Formula & System & Theory & Remark & Result \\
\hline
melt-quenched amorphous O$_{0.6667}$Hf$_{0.3333}$ & Si$_\text{O}$ defect, avg. over sites & HSE06 hybrid DFT & this method missed its lab check; a learned potential made the glass & vertical level above valence band (charge 0 to -1) 5.42 eV; vertical level below conduction band (charge 0 to -1) 0.21 eV; vertical level above valence band (charge -1 to 0) 3.15 eV; vertical level below conduction band (charge -1 to 0) 2.50 eV; vertical level above valence band (charge -1 to -2) 5.12 eV; vertical level below conduction band (charge -1 to -2) 0.56 eV \\
melt-quenched amorphous O$_{0.625}$Al$_{0.25}$Hf$_{0.125}$ & B$_\text{Al}$ defect, avg. over sites & HSE06 hybrid DFT & this method missed its lab check; a learned potential made the glass; only 1 of 6 sites gave a value & vertical level above valence band (charge -1 to 0) 3.07 eV; vertical level below conduction band (charge -1 to 0) 2.67 eV \\
melt-quenched amorphous O$_{0.7143}$Nb$_{0.2857}$ & Ag$_\text{Nb}$ defect, avg. over sites & HSE06 hybrid DFT & this method missed its lab check; a learned potential made the glass; only 3 of 6 sites gave a value & vertical level above valence band (charge -2 to -1) 1.02 eV; vertical level below conduction band (charge -2 to -1) 3.27 eV; vertical level above valence band (charge -2 to -3) 3.18 eV; vertical level below conduction band (charge -2 to -3) 1.15 eV \\
melt-quenched amorphous O$_{0.6}$Sr$_{0.2}$Ti$_{0.2}$ & C$_\text{i}$ defect, avg. over sites & HSE06 hybrid DFT & this method missed its lab check; a learned potential made the glass & vertical level above valence band (charge -1 to -2) 4.75 eV; vertical level below conduction band (charge -1 to -2) 0.06 eV; vertical level above valence band (charge -2 to -1) 2.69 eV; vertical level below conduction band (charge -2 to -1) 2.11 eV \\
melt-quenched amorphous O$_{0.6}$Y$_{0.4}$ & Pd$_\text{Y}$ defect, avg. over sites & HSE06 hybrid DFT & this method missed its lab check; a learned potential made the glass & vertical level above valence band (charge -1 to -2) 4.92 eV; vertical level below conduction band (charge -1 to -2) 0.27 eV; vertical level above valence band (charge -2 to -1) 1.63 eV; vertical level below conduction band (charge -2 to -1) 3.56 eV; vertical level above valence band (charge -3 to -2) 1.84 eV; vertical level below conduction band (charge -3 to -2) 3.36 eV \\
melt-quenched amorphous O$_{0.6}$Sc$_{0.4}$ & P$_\text{Sc}$ defect, avg. over sites & HSE06 hybrid DFT & this method missed its lab check; a learned potential made the glass & vertical level above valence band (charge +1 to +2) 1.61 eV; vertical level below conduction band (charge +1 to +2) 3.96 eV; vertical level above valence band (charge +1 to 0) 4.96 eV; vertical level below conduction band (charge +1 to 0) 0.61 eV; vertical level above valence band (charge 0 to +1) 0.66 eV; vertical level below conduction band (charge 0 to +1) 4.82 eV \\
melt-quenched amorphous Si$_{0.4}$N$_{0.4}$O$_{0.2}$ & In$_\text{Si}$ defect, avg. over sites & HSE06 hybrid DFT & this method missed its lab check in oxides; a learned potential made the glass & vertical level above valence band (charge 0 to -1) 1.91 eV; vertical level below conduction band (charge 0 to -1) 2.77 eV \\
melt-quenched amorphous O$_{0.4545}$Hf$_{0.1818}$Si$_{0.1818}$N$_{0.1818}$ & Se$_\text{Si}$ defect, avg. over sites & HSE06 hybrid DFT & this method missed its lab check in oxides; a learned potential made the glass & vertical level above valence band (charge -1 to 0) 0.59 eV; vertical level below conduction band (charge -1 to 0) 3.84 eV \\
melt-quenched amorphous O$_{0.6364}$La$_{0.1818}$Si$_{0.1818}$ & Yb$_\text{La}$ defect, avg. over sites & HSE06 hybrid DFT & this method missed its lab check; a learned potential made the glass & vertical level above valence band (charge 0 to -1) 5.60 eV; vertical level below conduction band (charge 0 to -1) 0.23 eV; vertical level above valence band (charge -1 to 0) 2.71 eV; vertical level below conduction band (charge -1 to 0) 3.13 eV \\
amorphous Si3N4 & interstitial Ti, mean over sites & HSE06 hybrid DFT & this method missed its lab check in oxides; a learned potential made the glass; only 2 of 6 sites gave a value & vertical level above valence band (charge +2 to +1) 3.10 eV; vertical level below conduction band (charge +2 to +1) 1.07 eV \\
melt-quenched amorphous O$_{0.4545}$Si$_{0.3636}$N$_{0.1818}$ & Cl$_\text{O}$ defect, avg. over sites & HSE06 hybrid DFT & this method missed its lab check in oxides; a learned potential made the glass; HSE06 spreads holes too much in silica; only 1 of 6 sites gave a value & vertical level above valence band (charge 0 to +1) 0.83 eV; vertical level below conduction band (charge 0 to +1) 5.12 eV; vertical level above valence band (charge 0 to -1) 5.98 eV; vertical level below conduction band (charge 0 to -1) -0.04 eV; vertical level above valence band (charge -1 to 0) 0.91 eV; vertical level below conduction band (charge -1 to 0) 5.04 eV \\
melt-quenched amorphous O$_{0.6667}$Sn$_{0.3333}$ & Cl$_\text{i}$ defect, avg. over sites & HSE06 hybrid DFT & this method missed its lab check; a learned potential made the glass; only 3 of 6 sites gave a value; often inside a band & vertical level above valence band (charge 0 to -1) 3.16 eV; vertical level below conduction band (charge 0 to -1) -0.93 eV \\
amorphous Ga2O3 & interstitial O, mean over sites & HSE06 hybrid DFT & this method missed its lab check; a learned potential made the glass; often inside a band & vertical level above valence band (charge -1 to -2) 3.97 eV; vertical level below conduction band (charge -1 to -2) -0.23 eV \\
melt-quenched amorphous O$_{0.7143}$Ta$_{0.2857}$ & C$_\text{i}$ defect, avg. over sites & HSE06 hybrid DFT & this method missed its lab check; a learned potential made the glass; only 2 of 6 sites gave a value & vertical level above valence band (charge +3 to +2) 3.87 eV; vertical level below conduction band (charge +3 to +2) 0.98 eV; vertical level above valence band (charge 0 to -1) 4.84 eV; vertical level below conduction band (charge 0 to -1) 0.01 eV \\
amorphous TiO2 & interstitial Ti, mean over sites & HSE06 hybrid DFT & this method missed its lab check; a learned potential made the glass & vertical level above valence band (charge +3 to +4) 1.89 eV; vertical level below conduction band (charge +3 to +4) 2.35 eV \\
melt-quenched amorphous O$_{0.6667}$Si$_{0.3333}$ & Cr$_\text{Si}$ defect, avg. over sites & HSE06 hybrid DFT & this method missed its lab check; a learned potential made the glass; HSE06 spreads holes too much in silica; often inside a band & vertical level above valence band (charge -1 to -2) 8.65 eV; vertical level below conduction band (charge -1 to -2) -1.16 eV \\
melt-quenched amorphous O$_{0.5714}$In$_{0.1429}$Ga$_{0.1429}$Zn$_{0.1429}$ & Sn$_\text{In}$ defect, avg. over sites & HSE06 hybrid DFT & this method missed its lab check; a learned potential made the glass; only 1 of 6 sites gave a value & vertical level above valence band (charge 0 to -1) 2.94 eV; vertical level below conduction band (charge 0 to -1) -0.24 eV \\
melt-quenched amorphous O$_{0.6}$La$_{0.2}$Al$_{0.2}$ & Sn$_\text{Al}$ defect, avg. over sites & HSE06 hybrid DFT & this method missed its lab check; a learned potential made the glass & vertical level above valence band (charge +1 to 0) 5.08 eV; vertical level below conduction band (charge +1 to 0) 0.20 eV; vertical level above valence band (charge 0 to +1) 1.51 eV; vertical level below conduction band (charge 0 to +1) 3.75 eV; vertical level above valence band (charge 0 to -1) 4.41 eV; vertical level below conduction band (charge 0 to -1) 0.86 eV \\
amorphous AlN & Mo on Al's site, mean over sites & HSE06 hybrid DFT & this method missed its lab check in oxides; a learned potential made the glass & vertical level above valence band (charge +3 to +2) 1.08 eV; vertical level below conduction band (charge +3 to +2) 2.44 eV; vertical level above valence band (charge +2 to +1) 2.02 eV; vertical level below conduction band (charge +2 to +1) 1.49 eV; vertical level above valence band (charge +1 to +2) 0.22 eV; vertical level below conduction band (charge +1 to +2) 3.29 eV \\
melt-quenched amorphous O$_{0.6}$Al$_{0.4}$ & Fe$_\text{Al}$ defect, avg. over sites & HSE06 hybrid DFT & this method missed its lab check; a learned potential made the glass & vertical level above valence band (charge -2 to -1) 3.85 eV; vertical level below conduction band (charge -2 to -1) 1.65 eV \\
amorphous La2O3 & interstitial Ag, mean over sites & HSE06 hybrid DFT & this method missed its lab check; a learned potential made the glass & vertical level above valence band (charge 0 to -1) 3.89 eV; vertical level below conduction band (charge 0 to -1) 0.85 eV; vertical level above valence band (charge -1 to 0) 1.66 eV; vertical level below conduction band (charge -1 to 0) 3.08 eV \\
melt-quenched amorphous Al$_{0.4286}$O$_{0.4286}$N$_{0.1429}$ & Eu$_\text{Al}$ defect, avg. over sites & HSE06 hybrid DFT & this method missed its lab check in oxides; a learned potential made the glass; often inside a band & vertical level above valence band (charge 0 to +1) -0.29 eV; vertical level below conduction band (charge 0 to +1) 4.93 eV \\
melt-quenched amorphous O$_{0.6667}$Ge$_{0.3333}$ & F$_\text{O}$ defect, avg. over sites & HSE06 hybrid DFT & this method missed its lab check; a learned potential made the glass; often inside a band & vertical level above valence band (charge 0 to -1) 5.44 eV; vertical level below conduction band (charge 0 to -1) -0.20 eV \\